Computed values

Ta (space group Pm-3n, no. 223)
functional: r²SCAN
density of states at the Fermi level: 0.48 per eV per atom